DFT results

Cu3InTiS4 (P21/m)
functional: HSE06
calculated lowest direct bandgap: 2.57 eV
calculated band gap with SOC: 2.21 eV

Si0.79Mg0.21O1.392N0.265 glass
functional: r²SCAN+rVV10
remark: a learned potential made the glass; this method failed its lab check; its conductivities tend to be low
thermal conductivity (Allen-Feldman, 100 K): 0.456 W m-1 K-1
thermal conductivity (Allen-Feldman, 150 K): 0.662 W m-1 K-1
thermal conductivity (Allen-Feldman, 200 K): 0.809 W m-1 K-1
thermal conductivity (Allen-Feldman, 250 K): 0.914 W m-1 K-1
thermal conductivity (Allen-Feldman, 400 K): 1.10 W m-1 K-1
thermal conductivity (Allen-Feldman, 500 K): 1.16 W m-1 K-1

SnS2 (R-3m), Rh substituting for Sn (site 2 of 2), 1 in 12
functional: r²SCAN+D3(BJ)
a: 3.657 Å
unit cell dimension c: 52.25 Å
average of the 6 shortest interatomic distances from the doping site: 2.389 Å
relative change in volume per atom: -2.653 %

Fe2AlSi (Pm-3m)
functional: r²SCAN
bare intraband plasma frequency ħω_p: 4.96 eV
opaque-surface solar absorptance α_sol: 50 %
daylight transmittance of a 10 nm film: 26 %
average interband contribution to Im(ε) in the 800–2500 nm range: 6.7

Zr3Rh4Sn (Pm)
functional: r²SCAN
bare intraband plasma frequency ħω_p: 2.62 eV
lowest principal unscreened plasma frequency: 2.39 eV
lowest plasmon frequency: 13.34 eV
opaque-surface solar absorptance α_sol: 44 %
daylight transmittance of a 10 nm film: 20 %
width of the photon-energy range with hyperbolic dispersion: 0.00 eV

HfV2Mo3 (Cmmm)
functional: PET-MAD-S 1.6 (machine-learned potential)
lowest ω_opt(Γ) (< 0 if imaginary): 119.0 cm⁻¹

OsSbTe (P21/c), holes
functional: HSE06 with spin–orbit coupling
maximum S²σ/τ at 300 K for abs(S) ≥ 100 μV/K: 15 ×10¹⁰ W/(m K² s)

Be31InPTe31 (P1)
functional: HSE06
net magnetic moment μ: 0.00 μ_B/atom